Within r²SCAN, monoclinic GaVO4 (space group P2/c) is found to have a static dielectric constant of 7.2.

Rb2NaGdF6 (space group Fm-3m) was studied in r²SCAN, where its nearest neighbours (Gd–F) equals 2.20 Å, its nearest neighbours (Na–F) equals 2.25 Å and its nearest neighbours (Rb–F) equals 3.15 Å.

trigonal PdS2O6F2 (space group P-3) (T = 300 K) was studied in r2SCAN+rVV10, where its cubic forces at classical thermal displacements percent of harmonic equals 13.

monoclinic La6Sb2As3Se (space group C2/m) was studied in r2SCAN+rVV10, where its volume equals 31.0 Å³ per atom.

melt-quenched amorphous La0.59Si0.3Al0.11Ox was studied in r2SCAN+rVV10 (remark: a learned potential made the glass), where its electronic dielectric constant equals 3.49 and its static dielectric constant equals 16.2.

Within MACE-MPA-0 (machine-learned potential), rhombohedral SbScO3 (space group R3m) (remark: without LO-TO splitting) is found to have a highest zone-center phonon frequency of 614 cm⁻¹.

C9H12N4O (space group P-1) was studied in r2SCAN+rVV10, where its electron density of states mass equals 5.1 m_e, its effective density of conduction states at 300 K equals 2.9e+20 per cm³, its distance to the next conduction band equals 0.00 eV, its hole mass equals 6.4 m_e, its hole density of states mass equals 7.6 m_e and its effective density of valence states at 300 K equals 5.2e+20 per cm³.

NaLiCu2F8 (space group I422) was studied in r²SCAN, where its mean electron effective mass equals 3.50 electron masses.

Within r2SCAN+rVV10 shifted to the HSE06 gap, K2AgTaS4 (space group Fddd) is found to have an onset of direct absorption at 1 per μm of 3.48 eV, a calculated onset above band gap of 0.07 eV, an onset of direct absorption at 10 per μm of 3.72 eV, a direct absorption at 589 nm of 0.00 per μm and an efficiency of an ideal solar cell 0.5 μm thick by direct absorption of 1.3 %.

Nb3V (space group Cmcm) was studied in r²SCAN, where its states at the Fermi level equals 1.09 per eV per atom.

triclinic C2H9B3Cl2N4 (space group P-1) was studied in r2SCAN+rVV10, where its energy above hull equals 137 meV/atom, its cohesive energy equals 4.50 eV/atom and its density equals 1.52 g/cm³.

Y2Co14B (space group P42/mnm) was studied in r²SCAN, where its formation energy equals -0.12 eV per atom.

orthorhombic strontium zirconate (101) on a tetragonal zirconia(001) substrate was studied in r2SCAN+rVV10 with HSE06 band edges, where its valence offset (film less substrate) equals 1.21 eV and its conduction offset (film less substrate) equals 0.818 eV.

Within r²SCAN, orthorhombic TiIrP (space group Pnma) is found to have an elastic constant (C44) of 115 GPa, an elastic constant (C55) of 133 GPa and an elastic constant (C66) of 107 GPa.

Within r²SCAN, rhombohedral Zr2BiAs (space group R3m) is found to have a states at the Fermi level of 0.088 per eV per atom.

Within HSE06 with spin–orbit coupling, Ba2SrCaSb2O (space group Immm) is found to have a undoped Seebeck coefficient with scattering by density of states (600 K) of -275 μV/K and a undoped Seebeck coefficient with scattering by density of states (900 K) of -203 μV/K.